Task: estimate the r2SCAN meta-GGA result for Ag6 K2 S7 (space group P3).
Answer: net moment 0.00 μB/atom

Q: What does r2SCAN meta-GGA give for Al2 F7 K1 (space group I4/mmm)?
A: The net moment is 0.00 μB/atom.